Computed values

[PBEsol] LaY3O6 (Ia-3): total magnetic moment per formula unit = 0.00 μB
[r2SCAN] YbNi4B (P6/mmm): total spin moment per formula unit = 0.00 μB
[r2SCAN] Ca2YbTaO6 (P21/c): net moment = 0.00 μB/formula unit
[r2SCAN] CaCO3 (R3m): magnetic moment per formula unit = 0.00 μB
[r2SCAN+rVV10] La2GeI2 (P-3m1): net magnetic moment = 0.00 μB/formula unit
[r2SCAN] Y15ThO24 (R-3) (remark: the magnetic order is undecided): total magnetic moment per formula unit = 1.00 μB
[r2SCAN] Cs4NaPbNS3 (P1): magnetic moment = 0.00 μB/formula unit
[r2SCAN+rVV10] Mn2GeTaSe6 (P3): net magnetisation = 0.00 μB per formula unit
[r2SCAN] MnTh3Sb3N3 (P4/nmm): total magnetic moment = 0.00 μB per formula unit
[r2SCAN+rVV10] AlTeI (Pnma): net magnetisation = 0.00 μB per formula unit
[r2SCAN+rVV10] ScTe2 (Pnma): magnetic moment = 0.00 μB/formula unit
[r2SCAN+rVV10] Ti3NbP5 (P-3m1): total magnetic moment per formula unit = 0.00 μB
[r2SCAN] CaSn2O3 (Pnma): total spin moment = 0.00 μB per formula unit
[r2SCAN] LiBiCr2O6 (Imm2): total magnetic moment = 4.0 μB per formula unit
[PBEsol] MnSn2 (I4/mcm) (remark: other calculations of this phase find no net moment): net magnetic moment = 2.03 μB per formula unit
[r2SCAN] Ca2GdRuO6 (C2/m): magnetic moment = 0.00 μB per formula unit
[r2SCAN] Ca3Sc4O8 (P4332): net moment per formula unit = 0.00 μB
[HSEsol] TbTiO3F (C2/m) (remark: 4f moments left out): net magnetisation per formula unit = 0.00 Bohr magnetons
[r2SCAN+U+rVV10] NaFe2Cl7 (C2/c): net magnetic moment = 0.00 μB/formula unit
[r2SCAN] GeSi2Se6 (C2/c): magnetic moment = 0.00 μB/formula unit
[r2SCAN] Co3Ni4Zn (I4/mmm): magnetic moment per formula unit = 8.11 μB
[PBE] Mn2GaAl2Ge (P4mm) (remark: another spin order may be lower): magnetic moment = 3.91 μB/formula unit
[r2SCAN+rVV10] WSeS (Pm): net moment = 0.00 μB/formula unit
[r2SCAN+rVV10] Ga4SeS3 (P3m1): magnetic moment = 0.00 μB/formula unit